Calculated properties

Task: estimate the vdW-DF-cx result for BaSn3O4 [Cm].
Answer: conventional cell volume (16 atoms) 287.1 Å³

Task: estimate the rev-vdW-DF2 result for Bi2S2Se [R-3m].
Answer: conventional cell volume (hexagonal axes) 412.8 Å³ and number of formula units Z 3

Q: What does r²SCANh give for CdZn15Ta8N24 [P1]?
A: The conventional cell volume is 610.6 Å³ and the number of formula units Z is 1.

Task: estimate the r2SCAN result for Hf3TaN2 [Cmcm].
Answer: conventional cell volume 355.7 Å³ and number of formula units Z 4

Q: What does LDA give for AuCu4 [R-3m]?
A: The conventional cell volume (hexagonal axes) is 185.1 Å³ and the number of formula units Z is 3.

Task: estimate the HSE06 result for PbGeP2 [I-42d].
Answer: conventional cell volume 380.8 Å³ and number of formula units Z 4

Task: estimate the vdW-DF2 result for TiPdP [P-62m].
Answer: conventional cell volume 142.1 Å³ and number of atoms in the cell 9

Task: estimate the r2SCAN result for TlAgZnF6 [P-31c].
Answer: conventional cell volume 268.7 Å³ and number of atoms in the cell 18

Task: estimate the r2SCAN result for Y2Pt2Tl [P4/mbm].
Answer: conventional cell volume 222.3 Å³ and number of formula units Z 2

Task: estimate the HSE06 result for ordered Mg0.5Hg0.5O [R-3m].
Answer: conventional cell volume (hexagonal axes) 161.0 Å³ and number of atoms in the cell 12

Task: estimate the PBEsol result for LaCoZnGa2 [I-4m2].
Answer: conventional cell volume 179.7 Å³ and number of formula units Z 2

Task: estimate the SevenNet-0 (machine-learned potential) result for ferroelectric LiTaO3 [R3c].
Answer: conventional cell volume (hexagonal axes) 326.5 Å³ and number of formula units Z 6

Task: estimate the optB88-vdW result for PdAuNiSn2 [P3m1].
Answer: conventional cell volume (Z = 1) 96.87 Å³

Task: estimate the r²SCAN+rVV10 result for TlC8F [P3].
Answer: conventional cell volume 340.8 Å³ and number of atoms in the cell 30

Task: estimate the r2SCAN result for LiRuO3 [R32].
Answer: conventional cell volume (hexagonal axes) 307.5 Å³, number of formula units Z 6 and volume per atom 10.25 Å³

Q: What does SG4 give for Au2Sn3 [P6_3/mmc]?
A: The conventional cell volume (10 atoms) is 236.8 Å³.